| crystal | symmetry | functional | result |
|---|---|---|---|
| AuSbAsCl | No. 160 | PBEsol | conventional cell volume (hexagonal axes) 282.2 Å³; number of formula units Z 3 |
| Lu5Y3O12 (lutetium yttrium oxide) | No. 24 | r²SCAN | conventional cell volume 1142 Å³; number of atoms in the cell 80 |
| rutile molybdenum dioxide | No. 136 | PBEsol | conventional cell volume 67.50 Å³; number of atoms in the cell 6; volume per atom 11.25 Å³ |
| edgarbaileyite (Hg6Si2O7) | - | PBE | conventional cell volume (30 atoms) 548.4 Å³ |
| K2HgSe2 (potassium mercury selenide) | No. 72 | r²SCAN | conventional cell volume 656.0 Å³; number of atoms in the cell 20 |
| TaMo2 intermetallic | No. 123 | SevenNet-0 (machine-learned potential) | conventional cell volume (6 atoms) 100.2 Å³ |
| Hf3TiSe8 | P1 | PBEsol | conventional cell volume 258.0 Å³; number of formula units Z 1 |
| TiTaGe2 (titanium tantalum germanide) | No. 47 | PET-OMat-S (machine-learned potential) | conventional cell volume (4 atoms) 65.88 Å³ |